Simulation summary

Mn3 Nd1 O12 V4 in R-3 was studied in r2SCAN+U shifted to the HSE06 gap, where its α_direct at λ = 589 nm equals 53 per μm and its ideal solar cell efficiency η (thickness L = 0.5 μm, direct absorption) equals 29.3 %.

Within r2SCAN shifted to the HSE06 gap with spin–orbit coupling, Ba2 Cd1 O6 Po1 in Fm-3m is found to have an α_direct at λ = 589 nm of 6.3 per μm and an ideal solar cell efficiency η (thickness L = 0.5 μm, direct absorption) of 16.6 %.

Within r2SCAN shifted to the HSE06 gap, P1 Pt1 Sb1 in P213 is found to have an α_direct at λ = 589 nm of 47 per μm and an ideal solar cell efficiency η (thickness L = 0.5 μm, direct absorption) of 16.0 %.

Bi1 Cs2 O6 Pu1 in Fm-3m was studied in r2SCAN shifted to the HSE06 gap, where its α_direct at λ = 589 nm equals 0.00 per μm and its ideal solar cell efficiency η (thickness L = 0.5 μm, direct absorption) equals 10.4 %.

Within r2SCAN+U shifted to the HSE06 gap, Ba2NiPuO6 in Fm-3m is found to have an α_direct at λ = 589 nm of 0.00 per μm and an ideal solar cell efficiency η (thickness L = 0.5 μm, direct absorption) of 6.1 %.